Crystal; Symmetry; Functional; Result
tetragonal EuCu4P3; P4/mmm; DFT-r2SCAN; site-resolved magnetic moment (Eu) 6.70 μ_B
trigonal LiCaCrF6; P312; r²SCAN+U; site-resolved magnetic moment (Cr) 2.41 μ_B
rhombohedral Zr2MnFe3; R-3m; DFT-r2SCAN; "site-resolved magnetic moment (Zr) -0.80 μ_B; site-resolved magnetic moment (Mn) 2.88 μ_B; site-resolved magnetic moment (Fe) 2.45 μ_B"
tetragonal Mn6FePt; P4/mmm; DFT-r2SCAN; "site-resolved magnetic moment (Fe) 2.67 μ_B; site-resolved magnetic moment (Pt) 0.13 μ_B"
Rb3Y3NpTe8; R-3m; r²SCAN+rVV10; site-resolved magnetic moment (Np) 3.27 μ_B
Tutton salt Tl2Cu(SO4)2·6H2O; -; DFT-r2SCAN; site-resolved magnetic moment (Cu) 0.75 μ_B
tetragonal Ba5Ga2Bi; I4/mcm; DFT-r2SCAN; site-resolved magnetic moment (Ga) 0.07 μ_B
monoclinic KSr2TiCl8; P2/m; r²SCAN+U+rVV10; site-resolved magnetic moment (Ti) 0.84 μ_B
tetragonal NiMn2N2; I4/mmm; DFT-r2SCAN; site-resolved magnetic moment (Ni) 0.13 μ_B
Ti5NiGa4; P4/mmm; DFT-r2SCAN; site-resolved magnetic moment (Ni) 0.44 μ_B
monoclinic TiV3O8; Cc; r²SCAN+U; site-resolved magnetic moment (Ti) 0.04 μ_B
trigonal CsSrPuBr6; P-31c; r²SCAN+U; site-resolved magnetic moment (Pu) 4.81 μ_B